DFT results

We ran r²SCAN, from the optical spectrum on fcc aluminum and found that its plasma energy of the free electrons is 12.37 eV. When it is measured, the plasma energy is 15 eV.
We ran r²SCAN+rVV10, from the optical spectrum on Sr3In2 (space group I4/mmm) and found that its plasma energy of the free electrons is 4.13 eV.
We ran r²SCAN, from the optical spectrum on Au3PdSc2 (space group P4mm) and found that its plasma energy of the free electrons is 4.34 eV.
We ran r²SCAN+rVV10, from the optical spectrum on indium monotelluride (space group Fm-3m) and found that its plasma energy of the free electrons is 6.73 eV.